Simulation summary

Calculations on MnSb4Se7 (space group C2/m) (spins 120° spiral) with LDA (remark: doubtful) yield an energy relative to the ferromagnetically initialized state of -17.03 meV per Mn atom.